Computed values

WMoCr2 (space group P4/mmm) / r2SCAN meta-GGA / plasma frequency 5.77 eV / rms Fermi velocity 6.20 ×10⁵ m/s / resistivity times mean free path 9.67 ×10⁻¹⁶ Ω m² / lowest plasma frequency 5.63 eV / highest plasma frequency 5.85 eV / resistivity times mean free path along best axis 9.52 ×10⁻¹⁶ Ω m²
amorphous Ta75Ba13Ge12 oxide / r2SCAN+rVV10 (remark: a learned potential made the glass; this method failed its lab check; its conductivities tend to be low) / Allen-Feldman thermal conductivity (600 K) 0.701 W/(m K)